According to hybrid DFT (HSE06), the gamma-manganese tetraphosphide (1 1 0) surface (outermost layer a half layer of P, subsurface P and P, from the bulk band edges) has a valence band maximum below the vacuum level of 5.70 eV.

According to r²SCAN0, NiAs-type baria (space group P6$_{3}$/mmc) has a calculated minimum direct energy gap of 4.82 eV, a ρ of 6.27 g/cc and an energy above the convex hull of competing phases of 19 meV atom⁻¹. Measurements on BaO (Fm-3m) find a density of 5.992 g/cm³. Measurements on BaO (NaCl type, Fm-3m) find a smallest direct gap of 3.98 eV (single crystal, 2 K, direct gap at X point).

At the hybrid DFT (HSE06) level, LaPd$_{6}$Bi (space group P4/mmm) shows a calculated VBM–CBM gap of 0.00 eV.

According to DFT (r2SCAN), Tm$_{5}$As$_{2}$O$_{10}$Cl (space group C2/m) has an electron effective mass m$_{e}$* at 5° from the (001) normal of 1.1 m₀, an effective electron mass in the b direction of 1.3 m₀ and a m$_{e}$* at 5° from a of 5.4 m₀.

According to r²SCAN+U, ZnNiAs$_{2}$O$_{7}$ (space group P2$_{1}$/c) has an atomic volume of 12.1 Å3/atom.

At the DFT (r2SCAN) level, TiAl3-type VPd$_{3}$ (temperature: 300 K) (remark: metallic, and in good metals electrons carry most of the heat; the lattice part leaves out scattering by electrons, so may be too high) shows a lattice thermal conductivity of 6.6 W/(m·K), an isotope-pure lattice thermal conductivity (LTC) of 6.7 W/(m·K), a polycrystalline lattice thermal conductivity (100 nm grain size) of 5.2 W/(m·K), a thermal diffusivity α (lattice only) of 2.4 mm²/s, a C$_{V}$ of 2.72 MJ/(m³ K) and a heat-capacity-weighted anharmonic linewidth-to-frequency ratio in percent of 1.3.

At the r²SCAN+rVV10 and r²SCAN level, layered monoclinic germanium disulphide shows a position of the strongest infrared absorption band of 356 cm-1, an infrared intensity I$_{IR}$ of the strongest IR-active phonon of 158 km/mol, a total intensity of the IR-active modes of 712 km/mol and a highest infrared-active longitudinal optical mode frequency of 455 cm-1.

According to DFT (r2SCAN), TaNb14Ir (space group Cmmm) has a 44 component of the elastic stiffness tensor in Voigt notation of 59.7 GPa, a 55 component of the elastic stiffness tensor in Voigt notation of 26.7 GPa and a 66 component of the elastic stiffness tensor in Voigt notation of 10.1 GPa.

According to SevenNet-0 (machine-learned potential), LiCa$_{4}$Ga$_{3}$N$_{6}$ (space group Im$\bar{3}$m) has a longitudinal wave velocity of the polycrystalline aggregate of 4.400 km/s, a v$_{t}$ (polycrystal) of 2.130 km/s and a Debye temperature derived from elastic moduli of 281.4 K.

At the r²SCAN+U level, CsCeCr$_{2}$O$_{8}$ (space group C2/m) shows an absolute value of the nuclear quadrupole coupling constant of chromium of 4.99 MHz and a highest zero-field quadrupole resonance frequency of the Cr nuclei of 2.63 MHz.

At the HSEsol, of the electrons alone, at long wavelengths level, TlBrCl (space group Fmm2) shows an optical birefringence of 0.133 and a refr. index of 1.865.

According to r²SCAN+rVV10, BaGdCuSeS$_{2}$ (space group Cmcm) has an energy above the hull (EAH) of 22 meV atom⁻¹, an E$_{coh}$ per atom of 5.17 eV per atom and a ρ of 5.68 g/cc.

According to r²SCAN with HSE06 band edges, the oxygen self-interstitial (O$_{i}$) in triclinic magnesium pyrovanadate has a (2+/+) CTL above the VBM of 1.05 eV, a (2+/+) CTL below the CBM of 3.27 eV, a (+/0) CTL above the VBM of 1.54 eV, a donor ionization energy (+/0) of 2.77 eV, a (0/2−) CTL above the VBM of 2.79 eV and a (0/2−) CTL below the CBM of 1.53 eV.

According to hybrid DFT (HSE06), C on O's site next to N on O's site in alpha-quartz SiO2 (space group P3221) (remark: C_O–N_O(+3) may not be converged; the host may rearrange around C_O–N_O(+3)) has a complex binding energy (Fermi energy at the valence band edge, isolated defects minus complex) of 3.10 eV.

According to DFT (r2SCAN), Sc4Ru3Cu (space group P4/mmm) has a formation energy from the elements of -0.56 eV per atom.

At the r²SCAN+rVV10 level, KPrTe$_{2}$ (space group R$\bar{3}$m) shows an energy separation ΔE to the next valence band of 0.00 eV.